Crystal & Symmetry & Theory & Cell volume (216 atoms) [Å³] \\
\hline
CuCd26Se26I & F-43m & HSEsol & 6029 \\